First-principles data

formula & symmetry & theory & result \\
\hline
rock-salt ScN & Fm-3m & DFT (PBEsol) & unit cell volume (Z = 4) 89.04 Å³ \\
Rb$_{2}$BeSnTe$_{4}$ & Fddd, orthorhombic & r2SCAN+rVV10 & volume of the conventional unit cell 2459 Å³; number of atoms in the cell 64 \\
RhAsTe & P213 & HSE06 hybrid DFT & conventional cell volume 233.8 Å³; number of formula units Z 4 \\
Ge2Sn5Si & R3m & DFT (PBEsol) & unit cell volume (hexagonal axes, 24 atoms) 713.7 Å³ \\
AgNbMoO$_{6}$ & P$\bar{3}$1c, trigonal & r2SCAN meta-GGA & unit cell volume (Z = 2) 232.6 Å³ \\
BaSi$_{2}$ & C2/m, monoclinic & MS0 & conventional cell volume (12 atoms) 311.8 Å³; volume per atom 25.98 Å³ \\
Ga$_{5}$AsSb$_{4}$ & Cm, monoclinic & PET-OMAD-S (machine-learned potential) & unit-cell volume 545.1 Å³; number of atoms in the cell 20; volume per atom 27.25 Å³ \\
K4PbP2 & R-3m & DFT (PBEsol) & unit cell volume (hexagonal axes) 778.3 Å³; number of formula units Z 3 \\
Co$_{8}$OsO$_{4}$(SO$_{4}$)$_{7}$ & Pm, monoclinic & r2SCAN+U & unit-cell volume (Z = 1) 547.7 Å³ \\
Bi$_{3}$SbP$_{4}$S$_{4}$ & P1, triclinic & rVV10 & unit cell volume 327.0 Å³; number of atoms in the cell 12 \\
Sr$_{2}$CdAgIn$_{2}$ & Cm, monoclinic & vdW-DF-cx & unit-cell volume 330.7 Å³; number of atoms in the cell 12 \\
LaFeGeSi & Cmcm, orthorhombic & r2SCAN meta-GGA & unit cell volume 311.7 Å³; number of formula units Z 4 \\